Computed values

MoP2 (space group Cmc21, no. 36); r²SCAN; elastic stiffness C44 156 GPa; elastic stiffness C55 154 GPa; elastic stiffness C66 126 GPa
Pr3Si6N11 (space group P4bm, no. 100); r²SCAN; rms vibrational amplitude of praseodymium in the c direction at 298 K 0.074 Å; 298 K rms displacement ⟨u_⊥c²⟩^(1/2) of praseodymium atoms 0.058 Å; rms vibrational amplitude of silicon in the c direction at 298 K 0.053 Å; 298 K rms displacement ⟨u_⊥c²⟩^(1/2) of silicon atoms 0.053 Å; rms vibrational amplitude of nitrogen in the c direction at 298 K 0.067 Å; 298 K rms displacement ⟨u_⊥c²⟩^(1/2) of nitrogen atoms 0.069 Å
Zr3Si gate electrode on amorphous ZrO2; r2SCAN with HSE06 band edges (remark: a learned potential made the glass; doubtful); p-type barrier height 4.235 eV
MnAg2S3 (space group Cc, no. 9); r²SCAN; plasma energy 2.07 eV; Fermi-surface rms average of v_F 3.00 ×10⁵ m/s; ρ_0λ product 37.5 ×10⁻¹⁶ Ω m²; smallest intraband plasma frequency 1.86 eV; highest plasma frequency ω_p in any direction 2.26 eV; resistivity × MFP along the best axis 32.5 ×10⁻¹⁶ Ω m²
CaRh6Sb4 (space group P-6m2); r²SCAN; ρλ along the worst axis 22.6 ×10⁻¹⁶ Ω m²
Ga3RhSc4 (space group Pmm2, no. 25); r²SCAN; DOS at the Fermi level 0.61 per eV per atom
C8H6BrNS2 (space group P21, no. 4); r2SCAN+rVV10 shifted to the HSE06 gap; static index of refraction (electronic only) 1.96; electronic part of the relative permittivity (ε_el) 3.84; n(589 nm) 2.04; zero-frequency electronic birefringence Δn(0) 0.552; 589 nm birefringence 0.666; V-number 15
WSeS (space group P-6m2, no. 187); r2SCAN+rVV10; principal component of the electric field gradient at the selenium site -7.34 ×10²¹ V/m²; asymmetry parameter η of the Se EFG tensor 0.00; principal component of the electric field gradient at the sulfur site -5.24 ×10²¹ V/m²; asymmetry parameter η of the S EFG tensor 0.00; magnitude of C_Q(S) 8.79 MHz; highest S NQR frequency 4.40 MHz
Ba4SiGeO8 (space group Pmn21, no. 31); rigid-ion Morse (force field) (remark: without LO-TO splitting); maximum zone-center phonon frequency (no LO-TO splitting) 903 cm-1
Y5S6 (space group C2/m, no. 12); PET-OMat-S (machine-learned potential); average volume per atom 22.9 Å³/atom
CrB2O4 (space group C2/c, no. 15); HSE; electronic part of the relative permittivity (ε_el) 3.33; index of refraction (n) 1.83; birefringence 0.048; R (below E_g) 0.085; electronic polarisability 6.08 Å³ per formula unit
PdBaP (space group P21/c, no. 14); r2SCAN+rVV10; average volume per atom 24.9 Å³/atom
Fe3Co4Ge2 (space group P-3m1); r²SCAN; vibrational free energy at 50 K 39 meV atom⁻¹; vibrational free energy at 100 K 37 meV atom⁻¹; vibrational free energy at 200 K 24 meV atom⁻¹; vibrational free energy at 298 K 1 meV atom⁻¹; vibrational free energy at 600 K -112 meV atom⁻¹; vibrational free energy at 1000 K -320 meV atom⁻¹
MgY3Ga2 (space group P4/mmm); PET-OMAD-S (machine-learned potential); average volume per atom 23.3 Å³/atom
BiTe (space group Fm-3m); HSE; average Fermi velocity 12.27 10⁵ m/s
PtCoNd2O6 (space group P21/c, no. 14), evaluated at temperature T = 600 K; r2SCAN+U; lattice heat conductivity 2.8 W/mK; phonon thermal conductivity of the isotopically pure crystal 2.8 W/mK; lattice thermal conductivity at a grain size of 100 nm 2.3 W/mK; phonon thermal diffusivity 0.89 mm²/s; volumetric heat capacity at constant volume 3.17 MJ/(m³ K); heat-capacity-weighted phonon–phonon linewidth in per cent of frequency 4.7
NiPt2Si3 (space group R3m, no. 160), -3% (11-20) biaxial strain, out-of-plane dimension fixed; r²SCAN; density of states within about 0.2 eV of the Fermi energy 0.367 states/eV per atom; energy relative to the unstrained structure 34.60 meV atom⁻¹; mean in-plane stress (negative in compression) -13.03 GPa
AuRh5 (space group P4/mmm, no. 123), at the lattice parameters of Pt5Au; r2SCAN+rVV10; density of states within about 0.2 eV of the Fermi energy 1.522 states/eV per atom
Bi2CdMgLi2 (space group P-4m2, no. 115); MACE-MPA-0+D3(BJ) (machine-learned potential); elastic tensor component C44 9.44 GPa; VRH Poisson's ratio 0.377; speed of sound (longitudinal, polycrystalline) 2.737 km/s; transverse elastic wave velocity in the polycrystal 1.215 km/s; Debye characteristic temperature from elastic data 139.1 K
ThOHF (space group R-3m, no. 166); SevenNet-0+D3(BJ) (machine-learned potential); average volume per atom 13.3 Å³/atom
Fe4PdPtB4 (space group P4/m); PBEsol+DMFT; maximum dynamically screened moment of a d shell in the paramagnetic state 1.346 μB; instantaneous d-shell moment (maximum over sites) 2.143 μB; quasiparticle mass renormalization 3.012
Zn3CuPt4 (space group I4/mmm, no. 139); r²SCAN; first-neighbor distance r(Pt–Cu) 2.65 Å; first-neighbor distance r(Pt–Zn) 2.65 Å
ZnP4O11 (space group P21/c, no. 14); r²SCAN; formation energy per atom -2.18 eV/atom
BaSi7P10 (space group P1); a thermal average over PBEsol's bands (fitted to HSE06's, with spin-orbit coupling); HSE06 hole conductivity mass m*_cond 1.273 m_0